First-principles data

With DFT (r2SCAN), we obtain for Sm2Mo4O15 in P-1 a unit cell volume (Z = 3) of 972.1 Å³. With DFT (r2SCAN), we obtain for Ce6NbO12 in R-3 a unit cell volume (hexagonal axes, Z = 3) of 865.8 Å³ and a volume per atom of 15.19 Å³. Calculations on PbO2 in C2/m with DFT (PBEsol) yield a unit cell volume of 266.0 Å³ and a number of atoms in the cell of 18. With DFT (r2SCAN), we obtain for Pb3SeTe2 in P-3m1 a unit cell volume (6 atoms) of 197.9 Å³. Calculations on lithium indate in I41/amd with MACE-MPA-0+D3(BJ) (machine-learned potential) yield a unit cell volume of 174.6 Å³, a number of atoms in the cell of 16 and a volume per atom of 10.92 Å³. Calculations on LiBa2Sb in Fm-3m with r2SCAN+rVV10 yield a unit cell volume of 590.4 Å³ and a number of formula units Z of 4. Calculations on NaNi2O4 in P2/m with r2SCAN+U yield a unit cell volume of 76.09 Å³ and a number of formula units Z of 1. Calculations on Hf2AlC MAX phase in P63/mmc with DFT (PBEsol) yield a unit cell volume of 130.3 Å³ and a number of formula units Z of 2. Calculations on Bi3S5 in P-1 with r2SCAN+rVV10 yield a unit cell volume of 2013 Å³, a number of atoms in the cell of 80 and a volume per atom of 25.16 Å³. Calculations on Mg2GeSiAs4 in I-4 with SevenNet-l3i5 (machine-learned potential) yield a unit cell volume of 398.6 Å³, a number of atoms in the cell of 16 and a volume per atom of 24.91 Å³. Calculations on SrSiF6·2H2O in C2/m with DFT (r2SCAN) yield a unit cell volume of 281.7 Å³ and a number of formula units Z of 2. With r2SCAN+U, we obtain for Cu2FeAlO4 in Pmn21 a unit cell volume (Z = 2) of 183.8 Å³. Calculations on NbRu2Mn in Fm-3m with PET-OMat-S (machine-learned potential) yield a unit cell volume of 240.0 Å³ and a number of atoms in the cell of 16. With DFT (r2SCAN), we obtain for In32IrS31 in Cm a unit cell volume of 3089 Å³ and a number of atoms in the cell of 128. With PET-MAD-S 1.6 (machine-learned potential), we obtain for Ca2SrAl2As4 in C2/m a unit cell volume of 447.8 Å³ and a number of atoms in the cell of 18. Calculations on SrCaS2 in R-3m with PET-OMAD-S (machine-learned potential) yield a unit cell volume (hexagonal axes) of 293.2 Å³, a number of formula units Z of 3 and a volume per atom of 24.43 Å³. With DFT (LDA), we obtain for Ta2ZrC3 in I4/mmm a unit cell volume of 135.2 Å³ and a number of formula units Z of 2. Calculations on Au7Ge in Fm-3m with OFR2 yield a unit cell volume of 552.6 Å³ and a number of atoms in the cell of 32. Calculations on Gd(CN2)F in Cmcm with DFT (r2SCAN) yield a unit cell volume of 241.2 Å³ and a number of atoms in the cell of 20. With PET-OMat-S (machine-learned potential), we obtain for Y4Ir2Pd in C2/m a unit cell volume of 322.8 Å³ and a number of formula units Z of 2. Calculations on LaYInGe in Amm2 with HSEsol+SOC yield a unit cell volume of 215.7 Å³ and a number of atoms in the cell of 8. With rev-vdW-DF2, we obtain for lithium zinc nitride in P63mc a unit cell volume (6 atoms) of 67.98 Å³ and a volume per atom of 11.33 Å³. With DFT (r2SCAN), we obtain for Cu2HgSnTe4 in I-42m a unit cell volume of 484.3 Å³, a number of formula units Z of 2 and a volume per atom of 30.27 Å³. Calculations on Ti2Ta4Nb in P-1 with DFT (PBEsol) yield a unit cell volume of 121.2 Å³, a number of atoms in the cell of 7 and a volume per atom of 17.32 Å³. Calculations on Hg3ZnTe4 in Pm with HISS yield a unit cell volume of 264.0 Å³ and a number of formula units Z of 1. Calculations on Pd6SnTe2 in I4mm with DFT (PBEsol) yield a unit cell volume (18 atoms) of 331.9 Å³. Calculations on RbGe2N2I3 in Pmmn with DFT (PBEsol) yield a unit cell volume of 425.8 Å³ and a number of formula units Z of 2. With DFT (LDA), we obtain for CuAgHgGeSe3Te in P1 a unit cell volume (Z = 1) of 204.0 Å³ and a volume per atom of 25.50 Å³. With r2SCAN+U, we obtain for TlNiInI6 in P-1 a unit cell volume (Z = 6) of 2429 Å³. Calculations on WSi3C4 in Amm2 with DFT (PBEsol) yield a unit cell volume (16 atoms) of 177.3 Å³. Calculations on RbFeF3 in P4/mmm with r2SCAN+U yield a unit cell volume of 73.05 Å³ and a number of formula units Z of 1. Calculations on BaCa3Rh6Cu2 in R3m with DFT (PBEsol) yield a unit cell volume (hexagonal axes) of 629.3 Å³ and a number of formula units Z of 3.